crystal  symmetry  system  method  remark  result
Ni₂Si/AlSb (001)  -  -  r2SCAN with HSE06 band edges  this method failed a lab check: a barrier's change between two contacts on one III–V crystal; this method failed a lab check: a barrier's change between two nitrides or other such compounds on Si or Ge  Schottky barrier Φ_n 0.921 eV; Schottky barrier Φ_p 0.650 eV
FeMo2Se4  P-1  -  DFT-r2SCAN  -  volume per atom 21 Å³ per atom
ZnAl2Te3Se  P1  -  r2SCAN+rVV10 and r2SCAN  signs depend on the cell's orientation  piezoelectric modulus e21 -0.01 C/m²; piezoelectric modulus e22 -0.03 C/m²; piezoelectric modulus e23 -0.03 C/m²; piezoelectric modulus e24 0.00 C/m²; piezoelectric modulus e25 0.06 C/m²; piezoelectric modulus e26 0.01 C/m²
TiNiC  P-62m  -  MS1  -  formation energy -0.4 eV per atom
CoPd₂Pt₂  P2/m  (001) facet  DFT-r2SCAN  -  work function 4.9 eV
PtAu₂Bi₆  P-31m  -  r2SCAN+rVV10  -  absorptive part of the interband relative permittivity at 3 eV 12; absorptive part of the interband relative permittivity at 5 eV 4.8
MgAuSb  F-43m  (110) facet, 6.8 Å film  DFT-HSE06  -  calculated band gap 0.0 eV
Sc5Mg4Al  P4/mmm  -  DFT-r2SCAN  -  V_zz(Al) -1.04 ×10²¹ V/m²; η_Q(Al) 0.00; magnitude of e²qQ/h at the Al site 3.68 MHz; Al NQR frequency ν_NQR (highest line) 1.10 MHz
Sc₅FeZn₄  P4/mmm  cadmium-on-zinc substitution (next to 8 Sc and 6 Zn), 1 in 16  DFT-r2SCAN  -  substitutional energy 0.3 eV
PbSbO(PO₄)  P-1  -  DFT-r2SCAN  -  energy separation ΔE to the next valence band 0.78 eV
Rh₅Ir₂Zn  I4/mmm  -  DFT-r2SCAN  -  bulk modulus K 270 GPa
Y₃Rh₂IrIn₃  P-62m  -  DFT-r2SCAN  -  mean interband ε″ (800–2500 nm) 45
Y₅Au₂  C2/c  (311) facet  DFT-r2SCAN  -  γ_surf 1.1 J/m^2
VMoCoPt  Pmmm  -  DFT-r2SCAN  -  antiferromagnetic-to-paramagnetic transition temperature 240 K; mean-field ordering temperature 389 K; magnon bandwidth 227 meV; maximum spin wave speed c_max 62 km s⁻¹; slowest magnon speed 22 km s⁻¹
NbW₂Mo₂C₅  P3m1  -  MACE-MPA-0 (machine-learned potential)  -  volume per atom 11 Å³ per atom
Lu2MgGe2  P4/mbm  -  HSE06 + SOC  -  thermopower S (undoped, a direction, 300 K) 6 μV K⁻¹; thermopower S (undoped, a direction, 600 K) 11 μV K⁻¹; thermopower S (undoped, a direction, 900 K) 15 μV K⁻¹; thermopower S (undoped, c direction, 300 K) 1 μV K⁻¹; thermopower S (undoped, c direction, 600 K) 0 μV K⁻¹; thermopower S (undoped, c direction, 900 K) -2 μV K⁻¹